Calculated properties

Q: What does r2SCAN+rVV10 with HSE06 band edges give for Ga vacancy in La3ZnGaSe7 (P63) (in the growth that favours it most) (remark: further charges may be stable)?
A: The formation energy with Fermi level in mid gap is 2.04 eV.

Task: estimate the r2SCAN result for MnU2O2Se3 (I4/mmm).
Answer: site moments (Mn) 4.19 μB, site moments (U) 1.88 μB and site moments (O) -0.04 μB

Q: What does r2SCAN+rVV10 give for Sc substituting for Cu in SrCu2O3 (Cmmm) (1 in 12)?
A: The substitution energy is -5.81 eV.

Task: estimate the LDA result for SnGe4C (I-4m2) (at 2 GPa) (remark: without LO-TO splitting).
Answer: highest zone-center phonon frequency 518 cm-1